Calculated properties

Within rVV10, AuGaSeS (space group C2) is found to have a calculated band gap of 1.23 eV.
Within HSE06, Sr4SnS5 (space group No. 79) is found to have a calculated band gap of 2.57 eV.
ScAuSi (space group No. 186) was studied in HSE06, where its calculated band gap equals 0.00 eV.
Rh2ZnSi (space group P4/mmm) (on the lattice of Rh2ZnAl) was studied in AM05, where its calculated band gap equals 0.00 eV.